DFT results

crystal	space group	observed	functional	remark	result
Hf4Fe3Zn	P4/mmm	-	r²SCAN	-	C44 80.97 GPa; νH 0.271; isotropic aggregate VP 4.772 km/s; transverse elastic wave velocity in the polycrystal 2.674 km/s; Debye temperature from elastic constants 352.9 K
Ti4NbCu3	P4/mmm	-	MACE-MPA-0 (machine-learned potential)	doubtful: it relaxed to a cell whose proportions differ from the given one's by over 8%	C44 55.52 GPa; νH 0.401
Mn5Pb2Al	I4/mmm	-	PBEsol	-	C44 42.37 GPa
Cs4KF5	I4	-	PET-MAD-S 1.6 (machine-learned potential)	-	C44 4.76 GPa; νH 0.334; isotropic aggregate VP 2.908 km/s; transverse elastic wave velocity in the polycrystal 1.450 km/s; Debye temperature from elastic constants 164.7 K
TiAg8	I4/mmm	-	EAM (force field)	-	C44 47.32 GPa; νH 0.356; isotropic aggregate VP 3.714 km/s; transverse elastic wave velocity in the polycrystal 1.756 km/s; Debye temperature from elastic constants 227.8 K
HgAsSb	P3m1	-	vdW-DF3-opt1	-	C44 16.06 GPa; νH 0.287; isotropic aggregate VP 2.474 km/s; transverse elastic wave velocity in the polycrystal 1.353 km/s; Debye temperature from elastic constants 151.8 K
Ti2MoGe2	P4/mbm	-	SevenNet-0 (machine-learned potential)	-	C44 53.82 GPa; νH 0.364; isotropic aggregate VP 5.456 km/s; transverse elastic wave velocity in the polycrystal 2.520 km/s; Debye temperature from elastic constants 336.3 K
AlPO4	I-4	AlPO4 (α-quartz type, P3121): Poisson's ratio = 0.09 (298 K, Hill average from single-crystal constants, ultrasonic pulse), longitudinal speed of sound = 5.29 km/s (298 K, Hill average from single-crystal constants, ultrasonic pulse), transverse speed of sound = 3.55 km/s (298 K, Hill average from single-crystal constants, ultrasonic pulse), Debye temperature = 492.5 K (298 K, from elastic constants, ultrasonic pulse)	MACE-MPA-0 (machine-learned potential)	-	C44 17.57 GPa; νH 0.116; isotropic aggregate VP 5.133 km/s; transverse elastic wave velocity in the polycrystal 3.383 km/s; Debye temperature from elastic constants 434.1 K